When Mg2Pd3Si (R-3m, #166) is calculated with r²SCAN, the Im ε_inter at ħω = 3 eV is 8.3 and the Im ε_inter at ħω = 5 eV is 5.5.
We ran r²SCAN on Zr3Pd2Zn7 (R-3m) and found that its nearest-neighbour Zn–Zn distance is 2.54 Å, its minimum palladium–zinc bond distance d_min is 2.58 Å, its minimum zirconium–palladium bond distance d_min is 2.98 Å and its minimum zirconium–zinc bond distance d_min is 3.01 Å.